Q: What does PBE0 give for a Zn-for-Al substitution next to an Al vacancy in alpha-aluminium oxide (R-3c) (remark: Zn_Al–v_Al(+2) can rearrange into a lower defect; Zn_Al–v_Al(+1) can rearrange into a lower defect; Zn_Al–v_Al can rearrange into a lower defect)?
A: The transition level ε(2+/1+) measured from the VBM is 0.76 eV.

Task: estimate the r2SCAN with HSE06 band edges result for a Pr-for-Bi substitution in monoclinic In₅Bi₃S₁₂ (C2/m) (on the 4i (0.32, 0, 0.77) site) (remark: 4f levels left out).
Answer: transition level ε(2+/0) measured from the VBM 0.61 eV and transition level ε(2+/0) measured down from the CBM 1.48 eV

Task: estimate the HSE06 result for a N vacancy next to interstitial H in gallium mononitride (GaN) (remark: the atom fills the vacancy).
Answer: transition level ε(2+/0) measured from the VBM 2.28 eV and transition level ε(2+/0) measured down from the CBM 0.91 eV

Q: What does HSE06 give for an O vacancy in monoclinic Zn₄Cu₂Sr₉O₁₄ (C2/m) (on the 4i (0.08, 0, 0.59) site)?
A: The transition level ε(2+/1+) measured from the VBM is 1.84 eV, the transition level ε(2+/1+) measured down from the CBM is 1.79 eV, the transition level ε(1+/0) measured from the VBM is 2.11 eV, the transition level ε(1+/0) measured down from the CBM is 1.52 eV, the transition level ε(0/1-) measured from the VBM is 3.50 eV and the transition level ε(0/1-) measured down from the CBM is 0.13 eV.

Task: estimate the r2SCAN result for a Ti-for-Zr substitution next to a Zr vacancy in monoclinic zirconium oxide (remark: the host may rearrange around Ti_Zr–v_Zr(0); the host may rearrange around Ti_Zr–v_Zr(-2); Ti_Zr–v_Zr can rearrange into a lower defect).
Answer: transition level ε(0/2-) measured from the VBM 1.21 eV

Q: What does r2SCAN with HSE06 band edges give for antisite As on the Ga sublattice in gallium monoarsenide (GaAs)?
A: The transition level ε(2+/1+) measured from the VBM is 0.30 eV, the transition level ε(2+/1+) measured down from the CBM is 1.05 eV, the transition level ε(1+/0) measured from the VBM is 0.73 eV and the transition level ε(1+/0) measured down from the CBM is 0.62 eV.

Task: estimate the HSE06 result for interstitial H in ZnAl2Se4 (I-4).
Answer: transition level ε(1+/1-) measured from the VBM 1.98 eV and transition level ε(1+/1-) measured down from the CBM 1.32 eV

Task: estimate the r2SCAN+rVV10 with HSE06 band edges result for Si on Ga's site in Ga2GeTe (I-42d).
Answer: transition level ε(1+/1-) measured from the VBM 1.03 eV and transition level ε(1+/1-) measured down from the CBM 0.10 eV